Simulation summary

optB88-vdW run on trigonal WSnSe4 (space group P3m1, No. 156) finished: volume of the conventional unit cell = 148.4 Å³, number of formula units Z = 1
HSE run on tetragonal Zr2Si (space group P4/nmm, No. 129) finished: volume of the conventional unit cell (6 atoms) = 116.8 Å³, volume per atom = 19.47 Å³